DFT results

Calculations on Ba2Sr2Sb2O in I4/mmm with r2SCAN+rVV10 yield a shear modulus G of 27.7 GPa, an elastic modulus of 68.4 GPa, a Poisson's ratio of 0.24, a density ρ of 5.15 g/cm^3, a bulk modulus −V(∂P/∂V) of 43.1 GPa and an A^U of 0.34.

Calculations on MgVB4 in P6/mmm with PBEsol yield a shear modulus G of 173 GPa and an elastic modulus of 403 GPa.